First-principles data

Compound & Space group & Case & experiment & Theory & Remark & Calculated smallest direct gap [eV] \\
\hline
Si$_2$GeSn & R3m & +2.4% biaxial strain in the (0001) plane, other dimensions held & - & r2SCAN+rVV10 & doubtful: the gap is so narrow that the bands may be crossed or inverted & 0.030 \\
GaB$_2$N$_2$P & I$\bar{4}$m2 & at 6 GPa & - & DFT-HSE06 & - & 1.948 \\
In$_7$AlP$_8$ & R3m & - & - & DFT-HSE06 & - & 1.573 \\
AlIn$_3$N$_2$PAs & P1 & -3% uniaxial strain along [001] & - & M08-SO & - & 3.005 \\
(001)-oriented InGa$_2$AlO$_6$ surface & C2/c & 10.4 Å film & - & DFT-HSE06 & - & 3.295 \\
Sc2VAsO8 & Amm2 & +2.25% biaxial strain in the (001) plane & - & WC & - & 3.194 \\
Sc2InN3 & C2/c & - & - & evGW0@r2SCAN & - & 2.646 \\
(100)-oriented Ag$_2$SnS$_2$Se surface & Cmc2$_1$ & 6.1 Å film & - & r2SCAN+D3(BJ) & - & 1.908 \\
stannite Cu$_2$HgSnSe$_4$ & - & - & band gap 0.17 eV (tetragonal) & TPSSh & - & 0.177 \\
Lu$_2$SnTe & I$\bar{4}$2d & on the lattice of In2SnTe & - & DFT-HSE06 & - & 0.673 \\
Ga$_3$InNAs$_3$ & Pmm2 & - & - & DFT-HSE06 & doubtful & 0.247 \\
Sn$_2$Ge$_2$STe$_3$ & R3m & - & - & DFT-HSE06 & - & 0.823 \\
thortveitite-type scandium pyrogermanate & - & - & - & DFT-r2SCAN & - & 5.102 \\
BaPbHf$_2$O$_6$ & Pmm2 & - & - & GW (G0W0@PBE) & - & 4.623 \\
CsPb$_2$F$_5$ & I4/mmm & - & - & DFT-PBEsol & - & 3.586 \\
BaMg2Bi2 & I4/mmm & - & - & mBEEF & - & 0.624 \\